NbTaN2 (Imm2) by MACE-MPA-0 (machine-learned potential) => unit cell volume 87.63 Å³, number of formula units Z 2
HfWSi2 (P2_1/m) by HSE12s => unit cell volume 123.6 Å³, number of formula units Z 2